{"compound": "RbK2BiBr6", "space_group": "R3", "method": "r2SCAN + spin-orbit coupling", "valence-band spin splitting Δv [meV]": 17, "valence-band spin-splitting constant [eV Å]": 0.12, "CB split-off energy [eV]": 1.69, "spin-splitting energy ΔE (CB) [meV]": 42, "conduction-band spin-splitting constant α [eV Å]": 0.19}
{"compound": "tetragonal PbZnBr4 (lead zinc bromide)", "space_group": "I41/amd, No. 141", "method": "r2SCAN + spin-orbit coupling", "valence-band spin splitting Δv [meV]": 0.00, "valence-band spin-splitting constant [eV Å]": 0.00, "spin-splitting energy ΔE (CB) [meV]": 0.00, "conduction-band spin-splitting constant α [eV Å]": 0.00}
{"compound": "příbramite (copper antimony diselenide)", "method": "r2SCAN + spin-orbit coupling", "valence-band spin splitting Δv [meV]": 0.00, "valence-band spin-splitting constant [eV Å]": 0.00, "spin-splitting energy ΔE (CB) [meV]": 0.00, "conduction-band spin-splitting constant α [eV Å]": 0.00}
{"compound": "C8H14ClNO", "space_group": "P21", "method": "r2SCAN + spin-orbit coupling", "valence-band spin splitting Δv [meV]": 0.00, "spin-splitting energy ΔE (CB) [meV]": 0.00}
{"compound": "orthorhombic TlLaZnSe3 (thallium lanthanum zinc selenide)", "space_group": "Cmcm, No. 63", "method": "r2SCAN + spin-orbit coupling", "valence-band spin splitting Δv [meV]": 0.00, "valence-band spin-splitting constant [eV Å]": 0.00, "spin-splitting energy ΔE (CB) [meV]": 0.00, "conduction-band spin-splitting constant α [eV Å]": 0.00}
{"compound": "triclinic potassium pentadecaphosphide", "space_group": "P-1, No. 2", "method": "r2SCAN + spin-orbit coupling", "valence-band spin splitting Δv [meV]": 0.00, "valence-band spin-splitting constant [eV Å]": 0.00, "spin-splitting energy ΔE (CB) [meV]": 0.00, "conduction-band spin-splitting constant α [eV Å]": 0.00}
{"compound": "monoclinic Li4(OH)3Cl", "space_group": "P21/m, No. 11", "method": "r2SCAN + spin-orbit coupling", "valence-band spin splitting Δv [meV]": 0.00, "valence-band spin-splitting constant [eV Å]": 0.00, "spin-splitting energy ΔE (CB) [meV]": 0.00, "conduction-band spin-splitting constant α [eV Å]": 0.00}
{"compound": "orthorhombic BaAu2As4 (barium gold arsenide)", "space_group": "Fddd, No. 70", "method": "r2SCAN + spin-orbit coupling", "valence-band spin splitting Δv [meV]": 0.00, "valence-band spin-splitting constant [eV Å]": 0.00, "spin-splitting energy ΔE (CB) [meV]": 0.00, "conduction-band spin-splitting constant α [eV Å]": 0.00}
{"compound": "orthorhombic Ba3WO5Cl2", "space_group": "Cmcm, No. 63", "method": "r2SCAN + spin-orbit coupling", "valence-band spin splitting Δv [meV]": 0.00, "valence-band spin-splitting constant [eV Å]": 0.00, "spin-splitting energy ΔE (CB) [meV]": 0.00, "conduction-band spin-splitting constant α [eV Å]": 0.00}
{"compound": "monoclinic C2H4CdIN5", "space_group": "P21/c, No. 14", "method": "r2SCAN + spin-orbit coupling", "valence-band spin splitting Δv [meV]": 0.00, "valence-band spin-splitting constant [eV Å]": 0.00, "spin-splitting energy ΔE (CB) [meV]": 0.00, "conduction-band spin-splitting constant α [eV Å]": 0.00}
{"compound": "triclinic C8H5BF3IO4", "space_group": "P-1, No. 2", "method": "r2SCAN + spin-orbit coupling", "valence-band spin splitting Δv [meV]": 0.00, "valence-band spin-splitting constant [eV Å]": 0.00, "spin-splitting energy ΔE (CB) [meV]": 0.00, "conduction-band spin-splitting constant α [eV Å]": 0.00}